HfTi3CN3 in #123 by DFT (PBEsol) => elastic stiffness constant C33 551.5 GPa, elastic stiffness constant C44 171.6 GPa, Poisson's ratio ν_H in the Hill approximation 0.218, v_L (polycrystal) 8.371 km/s, polycrystalline shear wave velocity 5.026 km/s, Debye temperature from elastic wave velocities 766.4 K
MgCa4Sr in #123 by DFT (r2SCAN) => elastic stiffness constant C33 18.78 GPa, elastic stiffness constant C44 16.90 GPa, Poisson's ratio ν_H in the Hill approximation 0.326, v_L (polycrystal) 3.921 km/s, polycrystalline shear wave velocity 1.991 km/s, Debye temperature from elastic wave velocities 192.1 K